formula; space group; theory; unit-cell volume (24 atoms) [Å³]
SrMg2Si2O7; Imm2; MACE-MPA-0 (machine-learned potential); 271.0